{"formula": "amorphous ZrSiO4", "case": "H on O's site", "xc": "HSE", "remark": "this method missed its lab check; a learned potential made the glass; only 3 of 6 sites gave a value", "site-to-site standard deviation of the vertical transition level (0 → +1) relative to the valence band maximum [eV]": 0.82, "site-to-site standard deviation of the vertical transition level (-1 → 0) relative to the valence band maximum [eV]": 0.45}
{"formula": "Sc₅Ru₆Sb", "sg": "Immm", "xc": "r²SCAN", "small-sphere absorption in water over the 400–700 nm range [μm²/μm³]": 12, "small-sphere absorption in water over the 700–1350 nm range [μm²/μm³]": 8.9}
{"formula": "Ia-3 Gd2O3(110) on Fm-3m MgS(100)", "xc": "r²SCAN+rVV10", "work of interfacial separation [J/m2]": 1.24, "closest atomic contact across the interface [Å]": 2.04, "potential step due to the interface dipole [eV]": -2.36}
{"formula": "Lu2Cu2SrPbS6", "sg": "Amm2", "case": "on the lattice of Lu2Cu2SrPbSe6", "xc": "HSE", "calculated smallest valence-to-conduction band gap at the same k-point [eV]": 2.630}
{"formula": "C₁₆H₁₀N₂OS", "sg": "P1̄", "xc": "r²SCAN+rVV10", "ΔEf [eV per atom]": 0.1}
{"formula": "L12 Pt₃Zn", "xc": "r²SCAN", "small-sphere absorption in water over the 400–700 nm range [μm²/μm³]": 14, "small-sphere absorption in water over the 700–1350 nm range [μm²/μm³]": 3.9}
{"formula": "Sc₃Co₂Sn", "sg": "P4/mmm", "xc": "SevenNet-0 (machine-learned potential)", "average volume per atom [A^3/atom]": 18}
{"formula": "α-Si3N4", "sg": "P31c", "xc": "r²SCAN", "temperature derivative of the conduction band minimum energy at 300 K without thermal expansion [meV/K]": -0.22, "fixed-lattice zero-point renormalisation of the conduction band edge [meV]": -230, "CB edge energy shift ΔEc at 300 K excluding lattice expansion [meV]": -259}